Simulation summary

formula  space group  system  functional  remark  formation energy with Fermi level at valence band top (charge -1) [eV]  formation energy with Fermi level at valence band top (charge -2) [eV]
Ba4Bi2O  I4mm  Ba vacancy, site 4b at 0 0.5 0.16, in the growth that favours it most  r2SCAN+rVV10 with HSE06 band edges  further charges may be stable  1.61  1.70
wurtzite-derived Mg2PN3  -  Mg-site vacancy, Δμ at the growth limit of lowest defect ΔHf  r2SCAN with HSE06 band edges  further charges may be stable  4.96  6.58